Computed values

CaLaAl in P63/mmc by DFT-r2SCAN -> Vzz at the Ca nucleus 0.23 ×10²¹ V/m², Ca-site field-gradient asymmetry parameter 0.00, magnitude of CQ(Ca) 0.232 MHz, maximum calcium nuclear quadrupole resonance (NQR) frequency 0.050 MHz, Vzz at the La nucleus -7.88 ×10²¹ V/m², La-site field-gradient asymmetry parameter 0.00